La2CuAs3O [Pnma] by r2SCAN meta-GGA => states at the Fermi level 0.10 per eV per atom
GaRh$_2$Sr$_2$ [No. 15] by r2SCAN meta-GGA => states at the Fermi level 0.38 per eV per atom
RuNiFe2P2 [Pmc2_1] by r2SCAN meta-GGA => states at the Fermi level 0.40 per eV per atom
Cr$_5$WV$_6$ [No. 65] by r2SCAN meta-GGA => states at the Fermi level 1.04 per eV per atom
IrCuS$_4$ [No. 14] by r2SCAN meta-GGA => states at the Fermi level 0.20 per eV per atom
Ta$_3$CSb [No. 63] by r2SCAN meta-GGA => states at the Fermi level 0.42 per eV per atom
GaPtZr [No. 189] by r2SCAN meta-GGA => states at the Fermi level 0.21 per eV per atom
Al$_2$Co [No. 123] by r2SCAN meta-GGA => states at the Fermi level 0.45 per eV per atom